Formula & Symmetry & System & Functional & Remark & Number of unpaired non-4f electrons (q = 0) & Number of unpaired non-4f electrons (q = -1) \\
\hline
triclinic NdMoO$_4$Br & P-1 & magnesium-for-neodymium substitution, Wyckoff site 2i, x = 0.14, y = 0.13, z = 0.73 & r²SCAN with HSE06 band edges & further charges may be stable & 1 & 0.00 \\